Simulation summary

Formula  Space group  Case  measured  Theory  Result
Ni2GeO4  Fd-3m  +2% biaxial strain in the (001) plane  unstrained Ni2GeO4 (spinel, Fd-3m): ordered moment = 2.2 μB (for Ni, neutron diffraction)  r²SCAN+rVV10  maximum spin magnetic moment on a single atom 1.676 μ_B; strain energy E<sub>s</sub> 7.644 meV atom⁻¹; average in-plane normal stress (+ tensile, − compressive) 6.050 GPa
RbFeF6  R-3m  on the lattice of RbRuF6  -  RS-DDH  maximum spin magnetic moment on a single atom 2.815 μ_B
alpha-TeVO<sub>4</sub>(001) surface  -  12.1 Å thick film  -  r²SCAN+rVV10  maximum spin magnetic moment on a single atom 0.844 μ_B
CaFeO<sub>3</sub> (calcium ferrate(IV))  Pnma, no. 62  (100) surface plane, 5.3 Å thick film  -  r²SCAN+rVV10  maximum spin magnetic moment on a single atom 2.997 μ_B